crystal	symmetry	system	functional	remark	formation energy (E_F = E_g/2) [eV]
CuCdAlTe3	Cm	aluminum-on-copper antisite defect, in the growth that favours it most	r2SCAN+rVV10 with HSE06 band edges	-	1.74
orthorhombic palladium disulfide	-	selenium substitutional on sulfur, in the growth that favours it most	r2SCAN+rVV10 with HSE06 band edges	-	0.09
SrSiN2	P21/c	samarium substitutional on strontium, in the growth that favours it most	r2SCAN with HSE06 band edges	-	0.44
Rb2Li2SiO4	P-1	oxygen interstitial, in the growth that favours it most	r2SCAN with HSE06 band edges	-	2.11
Na2HgO2	I4/mmm	carbon substitutional on oxygen, in the growth that favours it most	r2SCAN with HSE06 band edges	-	6.28
La2OSeF2	R-3m	F vacancy, site 6c at 0 0 0.35, in the growth that favours it most	r2SCAN with HSE06 band edges	-	-0.41
Sc3InS6	R3	tin substitutional on indium, in the growth that favours it most	r2SCAN with HSE06 band edges	-	0.07
Cu2CdSnSe2S2	Fmm2	Sb on Sn's site, in the growth that favours it most	r2SCAN with HSE06 band edges	-	0.69
ordered Ga0.5Al0.5Sb	P-4m2	gadolinium substitutional on gallium, in the growth that favours it most	r2SCAN+rVV10 with HSE06 band edges	-	2.23
NaLaGa4S8	Fddd	hydrogen interstitial, in the growth that favours it most	r2SCAN with HSE06 band edges	-	1.30
CaMg3SiN4	I41/a	vacancy on the nitrogen sublattice, site 16f at 0.1 0.42 0.45, in the growth that favours it most	r2SCAN with HSE06 band edges	further charges may be stable	0.92
niobium trisulfide (NbS3)	P21/c	arsenic substitutional on sulfur, site 4e at 0.13 0.07 0.92, in the growth that favours it most	r2SCAN+rVV10 with HSE06 band edges	-	0.81
alpha-germanium telluride	R3m	vacancy on the germanium sublattice, in the growth that favours it most	r2SCAN+rVV10 with HSE06 band edges	-	-0.69
Ga7BN8	Cm	silicon substitutional on boron, in the growth that favours it most	r2SCAN with HSE06 band edges	Its formation energy is below zero at every Fermi level, so either the crystal takes up this defect in bulk, or a competing phase that would limit it isn't listed	-2.30
Ruddlesden–Popper Nd2Ti2O5S2	-	zirconium substitutional on neodymium, in the growth that favours it most	r2SCAN with HSE06 band edges	further charges may be stable	-0.31
NaPrTe2	Fd-3m	tellurium interstitial, in the growth that favours it most	r2SCAN+rVV10 with HSE06 band edges	-	2.02
BeCdSi2P4	I-4	interstitial H, in the growth that favours it most	r2SCAN with HSE06 band edges	-	1.63
RbBS3	P21/c	bromine substitutional on sulfur, site 4e at 0.06 0.7 0.87, in the growth that favours it most	r2SCAN with HSE06 band edges	further charges may be stable	1.72
xenotime yttrium phosphate	-	hydrogen interstitial, in the growth that favours it most	r2SCAN with HSE06 band edges	-	2.16
CsK2Ho(PO4)2	P-3m1	nitrogen substitutional on oxygen, site 6i at 0.18 0.82 0.66, in the growth that favours it most	r2SCAN with HSE06 band edges	-	1.36
Sr2ZnN2	I4/mmm	Zn on N's site, in the growth that favours it most	r2SCAN with HSE06 band edges	-	2.04
Fe3Al2Si3	P-1	vacancy on the aluminum sublattice, site 2i at 0.41 0.67 0.05, in the growth that favours it most	r2SCAN with HSE06 band edges	-	1.59
CuAlGeS4	I-4	vacancy on the germanium sublattice, in the growth that favours it most	r2SCAN with HSE06 band edges	further charges may be stable	1.91
AgCuAl2Te4	I-42m	cobalt substitutional on copper, in the growth that favours it most	r2SCAN+rVV10 with HSE06 band edges	further charges may be stable	0.65
La2CuGaSe5	Cmc21	magnesium substitutional on gallium, in the growth that favours it most	r2SCAN+rVV10 with HSE06 band edges	further charges may be stable	0.36
Mg2GaPN4	Pmn21	gallium interstitial, in the growth that favours it most	r2SCAN with HSE06 band edges	further charges may be stable	5.77
ZnGa2Se4	P-42m	Li on Zn's site, in the growth that favours it most	r2SCAN with HSE06 band edges	further charges may be stable	0.30
Ba2TiS4	Pnma	tantalum substitutional on titanium, in the growth that favours it most	r2SCAN+rVV10 with HSE06 band edges	further charges may be stable	0.08
LaSb3Te6	P21/m	vacancy on the tellurium sublattice, site 2e at 0.13 0.25 0.48, in the growth that favours it most	r2SCAN+rVV10 with HSE06 band edges	further charges may be stable	1.32
MgZnSeS	P3m1	Mg vacancy, in the growth that favours it most	r2SCAN with HSE06 band edges	-	1.34
indium arsenide (InAs)	-	nitrogen substitutional on arsenic, in the growth that favours it most	r2SCAN+rVV10 with HSE06 band edges	-	1.73
Ag2SnSe2S	Cmc21	tin-on-silver antisite defect, in the growth that favours it most	r2SCAN+rVV10 with HSE06 band edges	further charges may be stable	0.92